DFT results

P4/mmm TiAl(001) on R-3m AgInO2(01-12) by r²SCAN+rVV10 (remark: this method failed a lab check: work of separation) => work of separation 4.95 J/m²
F-43m ZnS(110) on Cmcm BaZnOS(010) by r²SCAN+rVV10 => work of separation 0.324 J/m², shortest distance across 2.44 Å, interface dipole 0.726 eV
P2O5(100) deposited on rhombohedral BaTiO3(11-20) by r²SCAN+rVV10 => work of separation 1.30 J/m², shortest distance across 1.50 Å, interface dipole 1.71 eV
Ag(001) on Mo2N(001) (anti-anatase structure) by r²SCAN+rVV10 => work of separation 2.23 J/m², work of adhesion (at most twice the metal's surface energy) 2.23 J/m², contact angle 44 degrees, spacing 2.40 Å
LaPd3(111) deposited on MoSi2(110) by r²SCAN+rVV10 => work of separation 2.80 J/m², shortest distance across 2.39 Å, contact potential -0.46 eV
P-6m2 WN(10-10) on Fm-3m TaN(100) by r²SCAN+rVV10 => work of separation 2.63 J/m², shortest distance across 2.16 Å, contact potential 1.97 eV
Fm-3m Au(111) on R-3 CrBr3(0001) by r²SCAN+rVV10 (remark: this method failed a lab check: work of separation) => work of separation 0.475 J/m²
P63/mmc CaIn2P2(10-10) on R-3m KErTe2(0001) by r²SCAN+rVV10 => work of separation 0.309 J/m², shortest distance across 3.09 Å, interface dipole 2.44 eV
TiN(001) on Si-ended Ti3SiC2(0001) (312 MAX structure) by r²SCAN+rVV10 => work of separation 1.89 J/m², work of adhesion (at most twice the metal's surface energy) 1.89 J/m², contact angle 86 degrees, spacing 2.59 Å
NiSi3P4(102) deposited on ferroelectric orthorhombic HfO2(110) by r²SCAN+rVV10 => work of separation 1.91 J/m², shortest distance across 1.66 Å, interface dipole 2.19 eV
TiSe(10-10) deposited on Ti3AlC(100) by r²SCAN+rVV10 => work of separation 2.14 J/m², shortest distance across 2.02 Å, contact potential -0.39 eV
LiO(10-10) deposited on PbS(100) by r²SCAN+rVV10 => work of separation 0.30 J/m², shortest distance across 2.51 Å, interface dipole -0.38 eV